a learned potential, harmonic, on a structure that the potential relaxed and DFT didn't predicts that Zr2Al [P63/m, No. 176] has a MLIP-predicted lowest ω_opt(Γ) (< 0 if imaginary) of 20 cm-1, a ML-potential frequency of the top Gamma-point phonon excluding the LO shift of 305 cm-1, a minimum phonon frequency over cell-doubling q-points with a machine-learned interatomic potential (negative values denote imaginary frequencies) of 57 cm-1, a MLIP minimum phonon frequency ω_min (negative if imaginary, otherwise 0) of 0 cm-1, a MLIP maximum phonon frequency of 305 cm-1 and an average phonon frequency from a machine-learning interatomic potential of 183 cm-1.
r2SCAN meta-GGA gives Pd8PtIn2 [C2/m, No. 12] a plasma energy of 4.01 eV, an rms electron group velocity at EF of 3.86 ×10⁵ m/s, a ρλ of 13.6 ×10⁻¹⁶ Ω m², a lowest plasma frequency ωp of 3.43 eV, a maximum plasma frequency of 4.30 eV and a ρ0λ along the best axis of 11.5 ×10⁻¹⁶ Ω m².
r²SCAN with spin–orbit coupling predicts that CaPdP2O7 [Imma, No. 74] (remark: The undoped crystal's own electrons and holes change the coefficient by 10 μV/K or more up to 10¹⁸ per cm³ at 600 K and up to 10¹⁹ at 900 K, and the second set's often at heavier doping and lower temperature too. Those values hang on the gap, and on giving electrons and holes the same relaxation time. r2SCAN usually makes a gap too narrow. HSE06 gives these bands a gap of 2.38 eV) has an intrinsic σ/τ at 600 K of 0.017 ×10¹⁸ per Ω m s and an intrinsic σ/τ at 900 K of 0.28 ×10¹⁸ per Ω m s.
AM05 predicts that YCdInO4 [R3m, No. 160] has a volume of 15.3 Å³ per atom.
r²SCAN+rVV10 predicts that a F-43m ZnS (110)/Pnma YScO3 (100) stack has an interfacial work of separation of 1.25 J m⁻², a shortest distance across the interface of 1.98 Å and a dipole-induced potential shift at the interface of 1.35 eV.
B3LYP gives WB4 [P63/mmc] a second-order elastic constant C33 of 990 GPa, a second-order elastic constant C44 of 137 GPa and a second-order elastic constant C66 of 218 GPa.
HSE06 hybrid DFT predicts that Cu2ZrBr6 [R-3, No. 148] has a calculated electronic band gap of 2.54 eV.
r2SCAN meta-GGA gives LuPd5As [P4/mmm, No. 123] an electronic density of states at the Fermi level N(EF) of 0.24 per eV per atom.
r2SCAN meta-GGA predicts that the (100) surface of HfNiCuIn [F-43m] (ending in HfIn over NiCu) has a work function of 4.11 eV.
r2SCAN meta-GGA gives VWCrMn [F-43m] a perceptual lightness L* of 81, a CIELAB a* of 0.00, a color parameter b* of -1 and a CIE 1976 a,b chroma of 1.
r2SCAN meta-GGA predicts that DyCu2P2 [P-3m1, No. 164] (remark: 4f moments left out) has a net magnetization of 0.00 Bohr magnetons per atom.
r2SCAN meta-GGA predicts that Li6NI3 [I4/m, No. 87] has an electric field gradient Vzz at N of -0.57 ×10²¹ V/m², a size of the N NMR quadrupolar coupling CQ of 0.282 MHz and a highest-frequency N NQR line of 0.211 MHz.
r2SCAN meta-GGA gives BaIrCuAl5 [Imm2, No. 44] a shear modulus of 55.7 GPa, a modulus of elasticity of 133 GPa, a negative ratio of transverse to axial strain of 0.20, a D_calc of 5.68 g/cc, a bulk modulus under hydrostatic loading of 70.9 GPa and a universal anisotropy factor AU of 0.26.
DFT (PBEsol) gives Tl3CdBi [P21/m, No. 11] a volume of 27.9 Å³ per atom.
r²SCAN+U+rVV10 shifted to the HSE06 gap predicts that TlPuVCl6 [P-31c, No. 163] has a static index of refraction (electronic only) of 1.80, an ε_inf of 3.24, a n(589 nm) of 1.84, a zero-frequency electronic birefringence Δn(0) of 0.047, a birefringence Δn at 589 nm of 0.076 and a Vd of 16.
r²SCAN+rVV10 predicts that Ti2V3P5 [Cmcm, No. 63] has an energy relative to competing phases of 26 meV atom⁻¹.
r²SCAN+rVV10 gives Ge28Se36Si36 glass (remark: a learned potential made the glass; its conductivities tend to be high) an amorphous limit of thermal conductivity (Cahill–Pohl) at room temperature of 0.52 W/mK, a high-temperature limit of the Cahill-Pohl minimum thermal conductivity of 0.55 W/mK, a longitudinal wave velocity of 3.90 km s⁻¹ and a shear-wave velocity VS of 2.25 km s⁻¹.
r2SCAN meta-GGA gives the Mössbauer hyperfine parameters of 193Ir in Ca2IrCu2 [C2/c, No. 15] a δIS (Ir, rel. to Ir metal) of 1.17 mm/s.
r2SCAN meta-GGA predicts that CaCd2 [Imma, No. 74] has a spectral reflectance R(λ) at 450 nm of 62 %, a spectral reflectance R(λ) at 550 nm of 68 %, a spectral reflectance R(λ) at 633 nm of 70 % and a spectral reflectance R(λ) at 650 nm of 71 %.
r²SCAN with HSE06 band edges gives Ba vacancy in Ba2LaTaO6 [P21/c] (remark: further charges may be stable) a N_unpaired (q = +2) of 0.00, a N_unpaired (q = -1) of 1 and a N_unpaired (q = -2) of 0.00.
r2SCAN meta-GGA gives Rb2NaAsF6 [Fm-3m, No. 225] an energy above the hull (EAH) of 47 meV atom⁻¹, a cohesive energy per atom of 3.76 eV per atom and a D_calc of 3.96 g/cc.
HSE06 hybrid DFT gives R-Nb2O5 [C2/m, No. 12] a calculated Eg^dir of 4.547 eV. In the lab, Nb2O5 (orthorhombic, Pbam) shows a band gap of 3.5 eV.
r²SCAN shifted to the HSE06 gap gives Ca2Al2Sn2O9 [Pbcn, No. 60] an index of refraction along a at a wavelength of 589 nm of 1.81, a refractive index at 589 nm for light polarized along b of 1.83 and a refractive index nc at 589 nm of 1.79.
r2SCAN meta-GGA gives Sr2MnRh3Sn4 [P-4m2] a total DOS at the Fermi energy calculated with SOC of 0.66 per eV per atom.